monoclinic cesium lutetium selenide CsLu5Se8 in C2/m; r2SCAN+rVV10; hull distance: 4 meV atom⁻¹; atomization energy per atom: 5.31 eV per atom; density ρ: 6.89 g/cc
β-Ta2N(10-10) on an orthorhombic AlInN2(010) [wurtzite (10-10)] substrate; r2SCAN+rVV10; minimum interfacial distance: 1.99 Å; interface dipole Δ: 0.75 eV
tetragonal nickel cobalt fluoride NiCo2F6 in P4_2/mnm, 600 K; r2SCAN+U; median free path of the heat carriers: 9.3 nm; median v_g of heat-carrying phonons: 3.0 km/s; τ_median of heat-conducting phonons: 2.7 ps
monoclinic Pb2Cu(BO3)2 in P2_1/c; DFT (r2SCAN); averaged Pb self-IFC: 101 N/m; averaged Cu self-IFC: 234 N/m; averaged B self-IFC: 590 N/m; averaged O self-IFC: 292 N/m
TiIrCoGe in I-4m2, +2% uniaxial strain along [001], other dimensions held; PET-OMat-S (machine-learned potential); lowest optical-branch frequency at the BZ center (negative for an imaginary mode): 122.1 cm⁻¹
Ra2CaOsO6 in Fm-3m; DFT (r2SCAN); EFG tensor eigenvalue V_zz for Ra: -3.22 ×10²¹ V/m²; η of the EFG at Ra: 0.00; EFG tensor eigenvalue V_zz for Ca: -0.18 ×10²¹ V/m²; η of the EFG at Ca: 0.00; abs(C_Q) for Ca: 0.175 MHz; highest ν_NQR(Ca): 0.038 MHz
β-BaO2H2(001)/hexagonal ZnO(10-10) heterostructure; r2SCAN+rVV10 with HSE06 band edges; VBO (BaO2H2 − ZnO): -1.13 eV; CBO (BaO2H2 − ZnO): 2.82 eV
cubic KBr(100) on a cubic SiC2N4(100) substrate; r2SCAN+rVV10; interfacial work of separation: 0.593 J/m^2; minimum interfacial distance: 2.34 Å; interface dipole Δ: -2.49 eV
V2Al5Ge in P4/mmm; DFT (r2SCAN); density ρ: 4.39 g/cc; atomization energy per atom: 4.16 eV per atom; DOS at E_F: 0.071 per eV per atom
monoclinic magnesium cobalt fluoride MgCoF5 in P2_1/c; r2SCAN+U; hole effective mass at 22° from [101]: 11 m_0; hole effective mass along [10−1]: 19 m_0; hole mass along the b-axis: 31 m_0
Ta3N5 in Cmcm, Ni on Ta's site, site 8f at 0 0.13 0.56; DD-RSH-CAM; zero-phonon line for electron capture in charge state -2: 1.45 eV; relaxation energy E_rel (electron capture, initial charge -2): 0.72 eV; average phonon energy ⟨ħω⟩ for electron trapping at a defect of charge -2: 59 meV; lower limit of the Huang-Rhys parameter for electron capture at q = -2: 12.3; classical barrier height E_b for radiationless electron capture at defect charge -2: 0.18 eV; vertical emission energy for radiative electron capture by the -2 state: 0.73 eV
cubic intermetallic VFe2Co in F-43m; DFT (r2SCAN); vanadium 3d occupation number per atom: 4.0; occupied V 3d band centre relative to E_F: -2.45 eV; iron 3d occupation number per atom: 6.7; occupied Fe 3d band centre relative to E_F: -2.84 eV; cobalt 3d occupation number per atom: 7.7; occupied Co 3d band centre relative to E_F: -3.01 eV
Ba6Mg5Ag in Cmmm; DFT (r2SCAN); absorption cross section per particle volume (C_abs/V) for a small sphere immersed in water, 400 to 700 nm: 27 μm²/μm³; absorption cross section per particle volume (C_abs/V) for a small sphere immersed in water, 700 to 1350 nm: 12 μm²/μm³
tilasite (CaMg(AsO4)F), Si-on-As substitution; r2SCAN with HSE06 band edges (remark: further charges may be stable); zero-phonon line for electron capture in charge state 0: 4.76 eV; relaxation energy E_rel (electron capture, initial charge 0): 1.39 eV; average phonon energy ⟨ħω⟩ for electron trapping at a defect of charge 0: 62 meV; lower limit of the Huang-Rhys parameter for electron capture at q = 0: 22.4; classical barrier height E_b for radiationless electron capture at defect charge 0: 2.04 eV; vertical emission energy for radiative electron capture by the 0 state: 3.37 eV
monoclinic RbGeI2Br in Cm; r2SCAN+rVV10; electron effective mass in a direction tilted 5 degrees from the a axis: 0.11 m_0; effective mass of electrons along the crystallographic b axis: 0.18 m_0; electron effective mass m_e* at 5° from the (001) normal: 0.93 m_0
cubic intermetallic Rh2CoGa in Fm-3m; DFT (r2SCAN); density ρ: 10.60 g/cc; formation energy with respect to competing phases: 24 meV atom⁻¹; atomization energy per atom: 4.98 eV per atom
monoclinic thallium tantalum oxide TlTa3O9 in P2_1/m; DFT (r2SCAN); compression modulus: 89 GPa
CdGeP2 chalcopyrite, ε = -1.5% along [001], all other strain components zero; hybrid DFT (HSE06); lowest optical-branch frequency at the BZ center (negative for an imaginary mode): 65.48 cm⁻¹
1T-TiTe2 in P-3m1, uniaxial strain ∥ [11-20]: -0.5%; vdW-DF2; density of states within about 0.2 eV of the Fermi energy: 0.552 states/eV per atom; average v_F: 2.505 10⁵ m/s; strain energy: 0.143 meV atom⁻¹; uniaxial stress (tension positive): -0.304 GPa
ZnScGaO4 in R3m; Boltzmann equation in r2SCAN; proportion of κ_L due to wave-like phonon tunnelling at 300 K (Boltzmann equation, r2SCAN): 1.84 %; κ_L anisotropy (max/min) at 300 K from the r²SCAN phonon BTE: 1.71; lattice thermal conductivity along the least conductive direction at 300 K (BTE, r2SCAN): 9.91 W/m·K; r2SCAN BTE mode-averaged phonon linewidth normalized by frequency at 300 K: 1.94 %; average lattice thermal conductivity at 300 K (r2SCAN): 14.6 W/m·K
monoclinic Cd(VO)2(PO4)2 in P2_1/c; hybrid DFT (HSE06); magnitude of the largest V magnetic moment within atomic spheres: 0.73 μ_B; magnitude of the largest O magnetic moment within atomic spheres: 0.11 μ_B
orthorhombic potassium copper niobium selenide K2CuNbSe4 in Fddd; r2SCAN+rVV10; formation energy: -1.1 eV per atom
monoclinic bismuth tungsten oxide Bi2WO6 in C2/m; DFT (r2SCAN); density ρ: 9.31 g/cc; vs measured: Bi2WO6 (Pca21): density 9.5 g/cm³
trigonal AsSeCl in P3m1; DFT (LDA); lowest optical-branch frequency at the BZ center (negative for an imaginary mode): 120.1 cm⁻¹